According to r²SCAN+U+rVV10, iron(II) chloride in C2/m, no. 12 has a θ$_{CW}$ of 14 K. When FeCl2 (R-3m) is measured, the Curie-Weiss temperature is 20.4 K (magnetic susceptibility).
According to r2SCAN, RbCoZrS3 in P21/m has a θ$_{CW}$ of -326 K.